Simulation summary

At the r2SCAN+U shifted to the HSE06 gap level, cubic O₃TlU (Pm3̄m) shows an E_onset (direct absorption, α = 10/μm) of 4.92 eV, an α_dir(589 nm) of 0.00 per μm and a photovoltaic efficiency limit of a 0.5 μm film from direct optical transitions of 0.1 %.
According to r2SCAN+rVV10 shifted to the HSE06 gap, cubic Br₆Fr₂GdNa (Fm3̄m) has an E_onset (direct absorption, α = 10/μm) of 6.50 eV, an α_dir(589 nm) of 0.00 per μm and a photovoltaic efficiency limit of a 0.5 μm film from direct optical transitions of 0.0 %.
At the r2SCAN+U shifted to the HSE06 gap level, Tl2ZnCoF6 (Fm-3m) shows an E_onset (direct absorption, α = 10/μm) of 5.37 eV, an α_dir(589 nm) of 0.00 per μm and a photovoltaic efficiency limit of a 0.5 μm film from direct optical transitions of 0.0 %.
According to r2SCAN shifted to the HSE06 gap, cubic BiLuO₆Ra₂ (Fm3̄m) has an E_onset (direct absorption, α = 10/μm) of 3.95 eV, an α_dir(589 nm) of 0.00 per μm and a photovoltaic efficiency limit of a 0.5 μm film from direct optical transitions of 2.5 %.
According to r2SCAN shifted to the HSE06 gap, cubic H₆IrNaPb (F4̄3m) has an E_onset (direct absorption, α = 10/μm) of 4.47 eV, an α_dir(589 nm) of 0.00 per μm and a photovoltaic efficiency limit of a 0.5 μm film from direct optical transitions of 3.7 %.
At the r2SCAN+U+rVV10 shifted to the HSE06 gap level, cubic Cl₈MnTl₆ (Fm3̄m) shows an E_onset (direct absorption, α = 10/μm) of 4.15 eV, an α_dir(589 nm) of 0.00 per μm and a photovoltaic efficiency limit of a 0.5 μm film from direct optical transitions of 1.7 %.
At the r2SCAN+U shifted to the HSE06 gap level, cubic Cs₂CoF₆ (caesium hexafluorocobaltate(IV)) (Fm3̄m) shows an E_onset (direct absorption, α = 10/μm) of 4.88 eV, an α_dir(589 nm) of 0.00 per μm and a photovoltaic efficiency limit of a 0.5 μm film from direct optical transitions of 0.0 %.
According to r2SCAN shifted to the HSE06 gap+SOC, cubic Bi₃In₅O₁₂ (Ia3̄d) has an E_onset (direct absorption, α = 10/μm) of 3.68 eV, an α_dir(589 nm) of 0.00 per μm and a photovoltaic efficiency limit of a 0.5 μm film from direct optical transitions of 1.5 %.